{"formula": "Np₂SO", "sg": "P4/mmm, no. 123", "xc": "HSE", "remark": "another spin order may be lower", "magnetic moment [μB per formula unit]": 8.41}
{"formula": "KNaRu₄As₄", "sg": "P4/mmm, no. 123", "xc": "r²SCAN", "magnetic moment [μB per formula unit]": 0.00}
{"formula": "LaMgTl", "sg": "P-62m", "xc": "r²SCAN", "magnetic moment [μB per formula unit]": 0.00}
{"formula": "MnPtAu₂", "sg": "P4/mmm, no. 123", "xc": "DFT-LDA", "remark": "not the ground state", "magnetic moment [μB per formula unit]": 4.76}
{"formula": "BaCaCoWO₆", "sg": "F4̄3m, no. 216", "xc": "HSE03", "remark": "another spin order may be lower", "magnetic moment [μB per formula unit]": 3.0}
{"formula": "Li₂BaMnV₂O₈", "sg": "P3̄, no. 147", "xc": "r2SCAN+U", "magnetic moment [μB per formula unit]": 0.00}
{"formula": "cubic V₄GaSe₈", "xc": "r2SCAN+D3(BJ)", "magnetic moment [μB per formula unit]": 5.01}
{"formula": "BePtTe₃", "sg": "R3̄, no. 148", "xc": "r2SCAN+rVV10", "magnetic moment [μB per formula unit]": 0.00}